Computed values

(101) IrTiSi surface (#62); r2SCAN; workfunction: 4.2 eV
(0001) RuScBiO<sub>6</sub> surface (#163), top layer half a layer of Bi, then 3 O; r2SCAN; workfunction: 5.1 eV
(100) Bi<sub>2</sub>MnCa surface (#129), top layer Bi2MnCa, then Bi2MnCa; r²SCAN+rVV10; workfunction: 3.9 eV
ScMnRh2 (Fm-3m), (110) surface, 8.7 Å film; PBEsol; workfunction: 4.3 eV
(001) Bi<sub>3</sub>Ba<sub>4</sub>O<sub>10</sub> surface (#139), top layer O, then Ba; r2SCAN; workfunction: 2.5 eV
(001) RuSi<sub>2</sub> surface (#64), top layer 2 Si, then 2 Ru; r2SCAN; workfunction: 4.9 eV
(0001) SnCr<sub>8</sub>Cu<sub>3</sub>S<sub>16</sub> surface (#160), top layer half a layer of Cr, then Cu; r2SCAN; workfunction: 5.0 eV
(110) Au<sub>8</sub>Ge surface (#139), d<sub>slab</sub> = 6.2 Å; HSE06; workfunction: 5.1 eV
(11-20) CuTi<sub>5</sub>Sb<sub>3</sub> surface (#193); r2SCAN; workfunction: 4.3 eV
Y2Cu6Al (P-3m1), (10-10) surface, 13.9 Å film; SOGGA; workfunction: 3.1 eV
(0001) tetradymite-type Hf<sub>2</sub>PTe<sub>2</sub> surface; r²SCAN+rVV10; workfunction: 5.0 eV
(101) CoZrSi surface (#62), top layer Zr<sub>2</sub>Si, then Co; r2SCAN; workfunction: 3.4 eV
(11-20) B<sub>4</sub>PAsSb<sub>2</sub> surface (#160), d<sub>slab</sub> = 5.2 Å; vdW-DF2; workfunction: 5.5 eV
(111) Rh<sub>3</sub>Ge<sub>7</sub> surface (#229); r2SCAN; workfunction: 4.5 eV
(101) BeFe surface (#123); r2SCAN; workfunction: 5.0 eV
(11-20) La<sub>5</sub>As<sub>4</sub>Bi surface (#166), d<sub>slab</sub> = 6.5 Å; PBEsol; workfunction: 3.4 eV
(111) ScGe<sub>3</sub> surface (#63); r2SCAN; workfunction: 4.0 eV
(11-21) CuCo<sub>4</sub>Sm surface (#187); r2SCAN; workfunction: 3.8 eV
(100) γ′-AlCu<sub>3</sub> surface; r2SCAN; workfunction: 4.9 eV
(021) BiZr surface (#63); LDA; workfunction: 4.2 eV
(211) AlGaHf<sub>2</sub> surface (#123); r2SCAN; workfunction: 3.9 eV
(10-10) Ag<sub>6</sub>LaBa<sub>2</sub> surface (#191), d<sub>slab</sub> = 21.6 Å; AM05; workfunction: 2.2 eV
(101) tetragonal dimanganese boride surface (#140); r2SCAN; workfunction: 4.1 eV
(101) V<sub>3</sub>B<sub>8</sub> surface (#69); r2SCAN; workfunction: 4.8 eV